DFT results

Q: What does r2SCAN meta-GGA give for BaZn₂Al₅ (Immm)?
A: The average energy of a set of vacancies is 0.55 eV.